Calculated properties

| crystal | space group | case | functional | remark | result |
|---|---|---|---|---|---|
| Re2N | P63/mmc | (10-10) surface, ending in Re2N over Re2N | r2SCAN | - | tensile surface stress τ averaged over in-plane directions 3.5 N/m |
| Ta4NiGe | I422 | - | r2SCAN | - | interband imaginary permittivity ε″ at 0.5 eV 61; interband imaginary permittivity ε″ at 0.75 eV 66; interband imaginary permittivity ε″ at 1 eV 44; interband imaginary permittivity ε″ at 1.25 eV 34; interband imaginary permittivity ε″ at 1.5 eV 26; interband imaginary permittivity ε″ at 2 eV 18 |
| In5 Mg1 Ni6 | C2/m | - | PBEsol | - | bulk elastic modulus 130 GPa |
| Mn2CoSn3 | Cmmm | (110) surface, ending in Sn over MnCo | r2SCAN | - | E_vac − EF 4.3 eV |
| baddeleyite-type HfO2 | - | In-F pair (In_Hf–F_i) | HSE06 | In_Hf–F_i can rearrange into a lower defect; F_i can rearrange into a lower defect | complex binding energy (positive = bound) for EF = Ev + Eg/2 -0.06 eV; complex binding energy (positive = bound) for n-type limit, EF = Ec -0.06 eV |
| Au3 Ir1 Sr6 | P2_1/c | - | r2SCAN | - | Sr 4d projected DOS at the Fermi level (states/eV per Sr atom) 0.36; Ir 5d projected DOS at the Fermi level (states/eV per Ir atom) 0.12; Au 5d projected DOS at the Fermi level (states/eV per Au atom) 0.017 |
| NbPd3Zn2 | P4/mmm | (001) surface, ending in half a plane of Pd over Zn, Pd and Nb | r2SCAN | - | specific surface energy 1.7 J/m2 |
| Au1 Pd1 Zn6 | P4/mmm | - | r2SCAN | - | unscreened intraband plasma energy 8.03 eV; minimum principal-axis bare plasma energy ħω_p,min 7.04 eV; lowest plasmon energy 13.04 eV; −ε′/ε″ (633 nm) 1.2; solar absorptivity of the opaque material 20 %; visible light transmission (VLT) through a 10 nm film 25 % |
| As3 Ge1 Sc4 | Pm-3m | - | r2SCAN | - | interband imaginary permittivity ε″ at 0.5 eV 27; interband imaginary permittivity ε″ at 0.75 eV 26; interband imaginary permittivity ε″ at 1 eV 14; interband imaginary permittivity ε″ at 1.25 eV 12; interband imaginary permittivity ε″ at 1.5 eV 11; interband imaginary permittivity ε″ at 2 eV 10 |
| Cu1 O7 Pt2 Ti1 | P-1 | - | HSE06 | the magnetic order is undecided | maximum atomic magnetic moment μ_max 0.75 μB; saturation magnetization 0.00 T; energy advantage of parallel spin alignment over the best alternative arrangement 0.0 meV per magnetic atom |
| NbCuGaAl | Pmmm | spin-orbit: if heavy | r2SCAN | - | r2SCAN resistivity of a square wire of width 8 nm at 300 K, including any spin-orbit correction 28.7 μΩ-cm |
| Na2InGaH4 | Amm2 | +1.6% uniaxial strain along [001] | PET-OMat-S (machine-learned potential) | - | lowest zone-center optical phonon frequency (negative if imaginary) 50.59 cm^-1 |
| NiSe4S2F2 | Cm | - | N12-SX | - | computed band gap 2.1 eV |
| Br1 Cl3 Re1 | C2/m | - | r2SCAN+rVV10 | - | E above hull 4 meV atom⁻¹; atomisation energy per atom 3.45 eV per atom; theoretical density 5.22 g/cm3; SOC-corrected formation energy -0.753 eV per atom |
| K3GdP2 | Ibam | - | HSE06 | - | computed band gap 1.7 eV |
| Ba3 In6 Sn5 | Pmmn | - | r2SCAN | - | Ba 5d projected DOS at the Fermi level (states/eV per Ba atom) 0.28; In 5s projected DOS at the Fermi level (states/eV per In atom) 0.11; In 5p projected DOS at the Fermi level (states/eV per In atom) 0.21; Sn 5s projected DOS at the Fermi level (states/eV per Sn atom) 0.057; Sn 5p projected DOS at the Fermi level (states/eV per Sn atom) 0.22 |